Crystal  Symmetry  Theory  Result
tetragonal barium strontium tantalum oxide (BaSrTa2O6)  P4/mmm, tetragonal  MACE-MPA-0 (machine-learned potential)  unit cell volume 137.5 Å³; number of formula units Z 1
tetragonal aluminum protactinium oxide (AlPaO4)  I41/amd, tetragonal  r²SCAN  volume of the unit cell (Z = 4) 307.7 Å³
RuVO5  Pnma  r2SCAN+rVV10  unit-cell volume (28 atoms) 366.5 Å³; volume per atom 13.09 Å³
monoclinic ordered CdS0.5Se0.5  Pm, monoclinic  PET-MAD-S 1.6 (machine-learned potential)  conventional cell volume 432.2 Å³; number of atoms in the cell 16